Q: What does HSE06 + SOC give for free holes in monoclinic Zn$_2$Si$_2$SbAs$_3$ (space group C2)?
A: The Seebeck coefficient (1e+18 cm⁻³ doping, 600 K) is 535 uV/K, the Seebeck coefficient (1e+19 cm⁻³ doping, 600 K) is 342 uV/K, the Seebeck coefficient (1e+20 cm⁻³ doping, 600 K) is 177 uV/K and the Seebeck coefficient (1e+21 cm⁻³ doping, 600 K) is 77 uV/K.